Task: estimate the r2SCAN meta-GGA result for tetragonal GaZr2Sb3 in No. 115.
Answer: E above hull 0.0 meV per atom, cohesive energy per atom 4.30 eV per atom, total DOS at the Fermi energy 0.32 per eV per atom, bare electronic specific heat coefficient γ 4.56 mJ/(mol K²), mass density 7.57 g/cm3 and ΔHf (incl. SOC) -0.662 eV per atom

Q: What does first-order quasi-harmonic phonons in HSE06 (with r2SCAN's k-mesh correction) give for monoclinic YP5 in No. 11?
A: The average linear thermal expansion coefficient at room temperature (HSE06) is 5.8 ppm/K, the mean linear thermal expansion coefficient from 300 to 1000 K calculated with HSE06 is 6.5 ppm/K, the thermodynamic Grüneisen parameter at room temperature calculated with the HSE06 hybrid functional is 0.68, the rate of pressure rise with temperature at constant volume (HSE06, 300 K) is 1.17 MPa/K, the HSE06-calculated bulk modulus in the Reuss approximation at room temperature is 66.5 GPa and the constant-pressure heat capacity Cp at room temperature (HSE06) is 126.0 J/(mol K).

Q: What does GGA-PBEsol give for AgCuAl6 in Fm-3m?
A: The softest optical mode frequency at q = 0 (negative if unstable) is 71.50 1/cm, the orientation-averaged linear thermal expansion coefficient αL(300 K) is 23.54 ppm/K, the thermodynamic Grüneisen parameter γth at room temperature is 2.707, the heat capacity Cp at room temperature is 198.00 J/(mol K) and the 298.15 K entropy is 268.32 J/(mol K).

Task: estimate the r2SCAN meta-GGA result for tetragonal InRh4Sr2Sb3 in No. 115.
Answer: E above hull 0.0 meV per atom, cohesive energy per atom 4.30 eV per atom, total DOS at the Fermi energy 0.60 per eV per atom, bare electronic specific heat coefficient γ 14.1 mJ/(mol K²), mass density 8.05 g/cm3 and ΔHf (incl. SOC) -0.754 eV per atom

Task: estimate the PBEsol+DMFT result for tetragonal PtFe2Nb in No. 123.
Answer: electronic specific-heat coefficient γ 29.704 mJ/(mol K²)

Task: estimate the r2SCAN meta-GGA result for monoclinic Zr5Ge2 in No. 15.
Answer: E above hull 107 meV per atom, cohesive energy per atom 5.76 eV per atom, total DOS at the Fermi energy 0.74 per eV per atom, bare electronic specific heat coefficient γ 12.18 mJ/(mol K²) and mass density 6.76 g/cm3

Q: What does r2SCAN meta-GGA give for tetragonal Zn2ScSr in No. 123?
A: The E above hull is 75 meV per atom, the cohesive energy per atom is 2.44 eV per atom, the total DOS at the Fermi energy is 0.73 per eV per atom, the bare electronic specific heat coefficient γ is 6.84 mJ/(mol K²) and the mass density is 4.74 g/cm3.

Q: What does r2SCAN meta-GGA give for La(HCO2)3 in R3m?
A: The Cv(50 K) is 38 J/(mol K), the Cv(100 K) is 101 J/(mol K), the Cv(200 K) is 153 J/(mol K), the Cv(298 K) is 178 J/(mol K), the Cv(600 K) is 235 J/(mol K) and the Cv(1000 K) is 274 J/(mol K).

Task: estimate the r2SCAN+rVV10 result for amorphous Ge–Te–S (24 at.% Ge, 44 at.% Te and 32 at.% S) (remark: a learned potential made the glass; the alloy has partly unmixed).
Answer: vibrational entropy at room temperature 4.85 k_B per atom and vibrational zero-point energy 29.9 meV per atom

Q: What does r2SCAN meta-GGA give for tetragonal WNbTa2 in No. 123?
A: The E above hull is 17 meV per atom, the cohesive energy per atom is 7.62 eV per atom, the total DOS at the Fermi energy is 1.07 per eV per atom, the bare electronic specific heat coefficient γ is 10.08 mJ/(mol K²), the mass density is 15.24 g/cm3 and the ΔHf (incl. SOC) is -0.040 eV per atom.

Task: estimate the r2SCAN+rVV10 result for monoclinic PaLaNa2Se4 in No. 10.
Answer: E above hull 35 meV per atom, cohesive energy per atom 4.75 eV per atom, total DOS at the Fermi energy 0.32 per eV per atom, bare electronic specific heat coefficient γ 6.00 mJ/(mol K²), mass density 5.63 g/cm3 and ΔHf (incl. SOC) -1.729 eV per atom

Task: estimate the PBEsol+DMFT result for YCo2P2 in I4/mmm (-0.8% biaxial strain in the (100) plane).
Answer: electronic specific-heat coefficient γ 28.195 mJ/(mol K²)

Task: estimate the r2SCAN meta-GGA result for rhombohedral VCo4NiS8 in No. 160.
Answer: entropy of lattice vibrations at 50 K 11 J/(mol K), entropy of lattice vibrations at 100 K 62 J/(mol K), entropy of lattice vibrations at 200 K 193 J/(mol K), entropy of lattice vibrations at 298 K 304 J/(mol K), entropy of lattice vibrations at 600 K 528 J/(mol K) and entropy of lattice vibrations at 1000 K 701 J/(mol K)

Q: What does r2SCAN meta-GGA give for cubic PbPtLuLi in No. 216?
A: The E above hull is 52 meV per atom, the cohesive energy per atom is 4.40 eV per atom, the total DOS at the Fermi energy is 0.005 per eV per atom, the bare electronic specific heat coefficient γ is 0.044 mJ/(mol K²), the mass density is 12.83 g/cm3 and the ΔHf (incl. SOC) is -0.784 eV per atom.

Task: estimate the r2SCAN meta-GGA result for rhombohedral Sc2ZnGeO6 in No. 146.
Answer: entropy of lattice vibrations at 50 K 8 J/(mol K), entropy of lattice vibrations at 100 K 36 J/(mol K), entropy of lattice vibrations at 200 K 108 J/(mol K), entropy of lattice vibrations at 298 K 175 J/(mol K), entropy of lattice vibrations at 600 K 323 J/(mol K) and entropy of lattice vibrations at 1000 K 445 J/(mol K)

Task: estimate the r2SCAN meta-GGA result for cubic PtRhHfSc in No. 216.
Answer: E above hull 89 meV per atom, cohesive energy per atom 6.44 eV per atom, total DOS at the Fermi energy 0.67 per eV per atom, bare electronic specific heat coefficient γ 6.28 mJ/(mol K²), mass density 12.39 g/cm3 and ΔHf (incl. SOC) -1.053 eV per atom

Q: What does PBEsol+DMFT give for Ir2Co8NiPt in C2?
A: The electronic specific-heat coefficient γ is 129.6 mJ/(mol K²).

Task: estimate the r2SCAN meta-GGA result for monoclinic HfLa2O5 in No. 15.
Answer: Cv(50 K) 34.4 J/(mol K), Cv(100 K) 80.8 J/(mol K), Cv(200 K) 138.4 J/(mol K), Cv(298 K) 164.8 J/(mol K), Cv(600 K) 189.6 J/(mol K) and Cv(1000 K) 196.0 J/(mol K)

Task: estimate the r2SCAN meta-GGA result for Hf3Mn8Al in P3m1.
Answer: E above hull 35 meV per atom, cohesive energy per atom 4.21 eV per atom, total DOS at the Fermi energy 0.62 per eV per atom, bare electronic specific heat coefficient γ 17.5 mJ/(mol K²), mass density 9.10 g/cm3 and ΔHf (incl. SOC) -0.170 eV per atom

Task: estimate the PBEsol+DMFT result for cubic ordered Hf0.5Ti0.5Zn in No. 225.
Answer: electronic specific-heat coefficient γ 1.330 mJ/(mol K²)

Task: estimate the PBEsol+DMFT result for the (110) surface of cubic AlCuNiTi in No. 216 (film 6.2 angstroms in thickness).
Answer: electronic specific-heat coefficient γ 8.220 mJ/(mol K²)

Task: estimate the self-consistent phonons (a learned potential corrected by r2SCAN, on DFT's structure as the potential relaxed it when warm) result for trigonal YSrNaH6 in No. 143 (temperature: 300).
Answer: vibrational entropy at room temperature from SCPH with an r2SCAN-corrected machine-learning potential 125.1 J/(mol K), SCPH stabilisation temperature with a machine-learned force field corrected to the r2SCAN level 0.0 K and degree of anharmonicity σ at room temperature from SCPH with a machine-learned potential corrected to r2SCAN, neglecting zero-point vibrations 0.29

Q: What does r2SCAN+rVV10 give for tetragonal InCuSiTe4 in No. 82?
A: The entropy of lattice vibrations at 50 K is 53.2 J/(mol K), the entropy of lattice vibrations at 100 K is 123.9 J/(mol K), the entropy of lattice vibrations at 200 K is 222.6 J/(mol K), the entropy of lattice vibrations at 298 K is 287.0 J/(mol K), the entropy of lattice vibrations at 600 K is 405.3 J/(mol K) and the entropy of lattice vibrations at 1000 K is 494.2 J/(mol K).

Task: estimate the r2SCAN+rVV10 result for orthorhombic Y4SrTe6 in No. 63.
Answer: E above hull 31 meV per atom, cohesive energy per atom 4.83 eV per atom, total DOS at the Fermi energy 0.33 per eV per atom, bare electronic specific heat coefficient γ 8.7 mJ/(mol K²), mass density 5.71 g/cm3 and ΔHf (incl. SOC) -1.697 eV per atom

Task: estimate the PBEsol+DMFT result for trigonal AuPd in No. 164.
Answer: electronic specific-heat coefficient γ 3.048 mJ/(mol K²)

Q: What does r2SCAN meta-GGA give for Ba4Au in Cm?
A: The E above hull is 25 meV per atom, the cohesive energy per atom is 2.64 eV per atom, the total DOS at the Fermi energy is 0.77 per eV per atom, the bare electronic specific heat coefficient γ is 9.10 mJ/(mol K²), the mass density is 4.89 g/cm3 and the ΔHf (incl. SOC) is -0.325 eV per atom.

Task: estimate the PBEsol+DMFT at 600 K with a fixed double counting, paramagnetic result for monoclinic MnSi in No. 14 (double counting: fixed, bands: pbesol, kelvin: 600).
Answer: band gap of the paramagnetic state from DMFT 0.0 eV, DMFT mass enhancement 2.00, Sommerfeld constant per formula unit calculated within DMFT 14.0 mJ/(mol K²), largest long-time local moment (z component, paramagnetic DMFT) 0.90 μB and largest instantaneous local magnetic moment along one axis from DMFT 2.09 μB
As measured, MnSi (P213) has a band gap of 0 eV (a metal, no gap) and a Sommerfeld coefficient of 36 mJ/(mol K²).

Task: estimate the r2SCAN meta-GGA result for tetragonal Ga5CuY in No. 123.
Answer: E above hull 55 meV per atom, cohesive energy per atom 3.51 eV per atom, total DOS at the Fermi energy 0.34 per eV per atom, bare electronic specific heat coefficient γ 5.67 mJ/(mol K²) and mass density 6.65 g/cm3

Q: What does r2SCAN meta-GGA give for tetragonal Co4DyB4 in No. 137?
A: The E above hull is 11 meV per atom, the total DOS at the Fermi energy is 0.38 per eV per atom, the bare electronic specific heat coefficient γ is 8.01 mJ/(mol K²), the mass density is 8.51 g/cm3 and the total moment (4f moments not included) is 0.00 μB per formula unit.

Q: What does r2SCAN meta-GGA give for monoclinic ZnCdF5 in No. 15?
A: The E above hull is 60 meV per atom, the cohesive energy per atom is 3.12 eV per atom, the total DOS at the Fermi energy is 0.28 per eV per atom, the bare electronic specific heat coefficient γ is 4.55 mJ/(mol K²) and the mass density is 4.73 g/cm3.

Q: What does r2SCAN meta-GGA give for tetragonal In8AgLa2 in No. 123?
A: The E above hull is 6 meV per atom, the cohesive energy per atom is 3.17 eV per atom, the total DOS at the Fermi energy is 0.42 per eV per atom, the bare electronic specific heat coefficient γ is 10.8 mJ/(mol K²) and the mass density is 7.49 g/cm3.

Task: estimate the PBEsol+DMFT result for tetragonal NiIrCaP2 in No. 119.
Answer: electronic specific-heat coefficient γ 8.265 mJ/(mol K²)